First-principles data

With DFT (r2SCAN), we obtain for Ag2 O4 Zn3 [P1] a unit cell volume of 955.4 Å³ and a number of formula units Z of 8.

With DFT (PBEsol), we obtain for NiAs-type MgSe [P63/mmc] a unit cell volume (Z = 2) of 81.15 Å³ and a volume per atom of 20.29 Å³.

Calculations on V2Nb2CN [P3m1] with BEEF-vdW yield a unit cell volume (6 atoms) of 74.67 Å³.

Calculations on As3 Ga5 N1 P1 [Cm] with mBEEF (remark: doubtful: the cell isn't fully relaxed) yield a unit cell volume of 394.2 Å³ and a number of formula units Z of 2.

Calculations on HfNiGe [F-43m] with DFT (PBE) yield a unit cell volume of 202.0 Å³ and a number of atoms in the cell of 12.

With hybrid DFT (HSE06), we obtain for K3 O4 Sb1 [P-43n] a unit cell volume of 334.9 Å³ and a number of atoms in the cell of 16.

Calculations on Cl1 O3 Rb1 [R3m] with WC yield a unit cell volume (hexagonal axes, 15 atoms) of 251.9 Å³ and a volume per atom of 16.79 Å³.

With PET-OMat-S (machine-learned potential), we obtain for Mo1 N4 Ti3 [C2/m] a unit cell volume (Z = 2) of 155.4 Å³ and a volume per atom of 9.712 Å³.

Calculations on MnFePtCo9 [P3m1] with MACE-MPA-0 (machine-learned potential) yield a unit cell volume (12 atoms) of 139.9 Å³.

With DFT (r2SCAN), we obtain for Al3 In1 N4 [P3m1] a unit cell volume (8 atoms) of 93.01 Å³ and a volume per atom of 11.63 Å³.

With r2SCAN+rVV10, we obtain for C19H14IN [P-1] a unit cell volume (Z = 2) of 725.9 Å³ and a volume per atom of 10.37 Å³.

With rev-vdW-DF2, we obtain for Ac1 Bi1 O1 S2 [C2/m] a unit cell volume (Z = 4) of 482.8 Å³.

Calculations on Ba1 Hf2 La1 N4 [P4/nmm] with DFT (r2SCAN) yield a unit cell volume of 274.9 Å³ and a number of atoms in the cell of 16.

With DFT (r2SCAN), we obtain for titanium arsenide [P63/mmc] a unit cell volume of 138.2 Å³, a number of atoms in the cell of 8 and a volume per atom of 17.27 Å³.

With hybrid DFT (HSE06), we obtain for rubidium iodate [R3m] a unit cell volume (hexagonal axes) of 285.8 Å³ and a number of atoms in the cell of 15.

Calculations on HfPdSi [Pnma] with MACE-MPA-0 (machine-learned potential) yield a unit cell volume (12 atoms) of 195.6 Å³ and a volume per atom of 16.30 Å³.

With DFT (PBE), we obtain for Mg2 Ni8 Sn1 Sr3 [C2/m] a unit cell volume (28 atoms) of 530.0 Å³.

Calculations on Ga1 Os1 Ti1 [P63/mmc] with DFT (PBE) yield a unit cell volume of 90.06 Å³ and a number of atoms in the cell of 6.

Calculations on LuInTa2O8 [P2] with PET-OMat-S+D3(BJ) (machine-learned potential) yield a unit cell volume of 148.5 Å³ and a number of atoms in the cell of 12.

Calculations on SrCaSnPbTe4 [P2/m] with DFT (PBEsol) yield a unit cell volume (8 atoms) of 265.9 Å³.

With PET-OMAD-S (machine-learned potential), we obtain for Cd1 Cl6 K2 Sn1 [R3] a unit cell volume (hexagonal axes) of 867.9 Å³ and a number of atoms in the cell of 30.

With DFT (r2SCAN), we obtain for Ba1 Nb1 O6 Ti1 Tl1 [R3m] a unit cell volume (hexagonal axes) of 403.8 Å³ and a number of formula units Z of 3.

Calculations on indium monosulfide [C2/m] with r2SCAN+D3(BJ) yield a unit cell volume of 211.8 Å³ and a number of formula units Z of 4.

With PET-OMAD-S+D3(BJ) (machine-learned potential), we obtain for As2 K4 Zn1 [R-3m] a unit cell volume (hexagonal axes, Z = 3) of 695.5 Å³.